Calculated properties

crystal  space group  case  functional  remark  result  experiment
trigonal LaCa  P3̄m1  -  r²SCAN  -  site moments (Ca) -0.10 μB; site moments (La) 0.21 μB  -
orthorhombic CoYGe₂  Immm  -  r²SCAN  -  electrons per atom (filled shells, Ge 4p) 2.8; band centre from the Fermi level (filled shells, Ge 4p) -3.12 eV  -
diamond cubic Si  Fd-3m  interstitial Ta  r2SCAN with HSE06 band edges  -  transition level above valence band (+2/+1) 0.26 eV; transition level below conduction band (+2/+1) 0.88 eV; transition level above valence band (+1/0) 0.63 eV; transition level below conduction band (+1/0) 0.51 eV; transition level above valence band (0/-1) 1.02 eV; transition level below conduction band (0/-1) 0.12 eV  Si (Fd-3m): defect level above the valence band = 0.24 eV (for Ta, double donor, interstitial), defect level below the conduction band = 0.58 eV (for Ta, donor, probably interstitial), defect level below the conduction band = 0.22 eV (for Ta, acceptor, interstitial), defect level below the conduction band = 0.22 eV (for Ta, acceptor, probably interstitial)
orthorhombic BiCd₂O₆As  Cmc2₁  -  r2SCAN shifted to the HSE06 gap  -  refractive index at long wavelengths 2.01; electronic permittivity 4.03; refractive index at 589 nm 2.06; birefringence at long wavelengths 0.078; birefringence at 589 nm 0.086; Abbe number 28  -
rhombohedral Zn₄Rh₃  R3̄  -  r²SCAN  -  field gradient Vzz (Rh) 2.58 ×10²¹ V/m²; field gradient's asymmetry (Rh) 1  -
cubic CdSrCs₂Cl₆  Fm3̄m  -  PBEsol+D3(BJ)  -  lowest optical phonon at the zone centre (negative if imaginary) -42.15 cm⁻¹; mean electronic relative permittivity 3.024; long-wavelength refractive index (mean over directions) 1.739; birefringence (extraordinary less ordinary index) 0.000  -
trigonal PuRhZnO₆  P3̄1c  -  r²SCAN  -  formation energy -1.8 eV per atom  -
Ca2LaRuO6  P-1  at 600 K  r²SCAN  -  frequency below which heat is carried (50%) 54 cm-1; frequency below which heat is carried (90%) 232 cm-1  -
CaGeO₃ perovskite  Pnma  -2.25% isotropic strain within the (100) plane  r²SCAN  -  static dielectric constant 16  CaGeO3 (perovskite, Pnma): static permittivity = 25 (approximate, decompressed high-pressure phase, infrared reflectivity)
cubic Ti₄Pb₄SrBa₇O₂₄  P4̄3m  -  r²SCAN  -  shear modulus 85 GPa; Young's modulus 214 GPa  -
monoclinic Hf₃In₂Cu₂Se₈  C2/m  -  r²SCAN  -  hole mass (along b) 0.33 m_e; hole mass (at 9° from the normal to the ab plane) 0.83 m_e; hole mass (at 9° from a) 6.3 m_e  -
hexagonal WTi₃C₄  P6₃mc  -  r²SCAN  -  volume 10 Å³ per atom  -
tetragonal AlRh₄Fe₂Mg  P4/mmm  -  r²SCAN  -  elastic constant (C11) 348 GPa; elastic constant (C12) 109 GPa; elastic constant (C13) 132 GPa; elastic constant (C33) 315 GPa; elastic constant (C44) 120 GPa; elastic constant (C66) 94.5 GPa  -
cubic VAlO₄  F4̄3m  under biaxial strain of +2% in the (001) plane, other dimensions fixed  PBEsol  -  calculated smallest direct gap 3.416 eV  -
NdAgPb  P63mc  -  r2SCAN + SOC  The undoped crystal's own electrons and holes change the coefficient by 10 μV/K or more up to 10²⁰ per cm³ at 300 K, up to 10²⁰ at 600 K and up to 10²⁰ at 900 K, and the second set's often at heavier doping and lower temperature too. Those values, of which some even have their sign reversed, hang on the overlap, and on giving electrons and holes the same relaxation time. r2SCAN can close a real gap. In the DFT code and without spin-orbit coupling, HSE06 gives these bands no gap  undoped Seebeck coefficient (300 K) -21 μV/K; undoped Seebeck coefficient (600 K) -31 μV/K; undoped Seebeck coefficient (900 K) -33 μV/K  -
monoclinic Bi₂CaO₅  C2/c  -  r²SCAN  -  electrons per atom (filled shells, Bi 6s) 1.4; band centre from the valence band top (filled shells, Bi 6s) -9.16 eV; electrons per atom (filled shells, Bi 6p) 1.2; band centre from the valence band top (filled shells, Bi 6p) -4.59 eV; electrons per atom (filled shells, O 2p) 5.0; band centre from the valence band top (filled shells, O 2p) -3.02 eV  -
orthorhombic MgCaSi  Pnma  mobile holes (h⁺)  HSE06 + SOC  -  highest power factor over relaxation time (300 K) 5.7 ×10¹⁰ W/(m K² s); highest power factor over relaxation time (900 K) 36 ×10¹⁰ W/(m K² s)  -
orthorhombic PuNpY₂O₈  Pmmm  -  r2SCAN shifted to the HSE06 gap  -  refractive index at long wavelengths 2.71; electronic permittivity 7.34; refractive index at 589 nm 3.61; birefringence at long wavelengths 0.705; birefringence at 589 nm 2.109; onset of direct absorption at 1 per μm 1.90 eV  -
cubic InAgZr₆  Pm3̄  -  r²SCAN  -  electrons per atom (filled shells, Zr 4d) 3.1; band centre from the Fermi level (filled shells, Zr 4d) -1.20 eV; electrons per atom (filled shells, Ag 4d) 9.6; band centre from the Fermi level (filled shells, Ag 4d) -5.02 eV; electrons per atom (filled shells, In 5s) 1.1; band centre from the Fermi level (filled shells, In 5s) -6.22 eV  -
PdP2  C2/c  holes  r2SCAN + SOC  The undoped crystal's own electrons and holes change the coefficient by 10 μV/K or more up to 10¹⁸ per cm³ at 600 K and up to 10¹⁹ at 900 K, and the second set's often at heavier doping and lower temperature too. Those values, of which some even have their sign reversed, hang on the gap, and on giving electrons and holes the same relaxation time. r2SCAN usually makes a gap too narrow. HSE06 gives these bands a gap of 0.99 eV  Seebeck coefficient at 900 K (doping 1e+18 per cm³) -107 μV/K; Seebeck coefficient at 900 K (doping 1e+19 per cm³) 157 μV/K; Seebeck coefficient at 900 K (doping 1e+20 per cm³) 338 μV/K; Seebeck coefficient at 900 K (doping 1e+21 per cm³) 153 μV/K  -
tetragonal In₆Sr  P4/nbm  -  r²SCAN  -  resistivity times mean free path along worst axis 34.8 ×10⁻¹⁶ Ω m²  -
orthorhombic PdMnNaO₄  Imma  -  r2SCAN+U  -  mean Bader charge (Na) 0.88 e; mean Bader charge (Mn) 1.82 e; mean Bader charge (Pd) 1.47 e; mean Bader charge (O) -1.04 e  -
tetragonal Zn₂SnCdTe₄  I4̄  under uniaxial strain of +1.5% in the [001] direction  r²SCAN  -  lowest optical phonon at the zone centre (negative if imaginary) 28.06 cm⁻¹  -
orthorhombic Zn₃RhSr₄  Pmm2  -  r²SCAN  -  elastic constant (C11) 58.3 GPa; elastic constant (C12) 16.7 GPa; elastic constant (C13) 23.3 GPa; elastic constant (C22) 45.5 GPa; elastic constant (C23) 25.4 GPa; elastic constant (C33) 33.2 GPa  -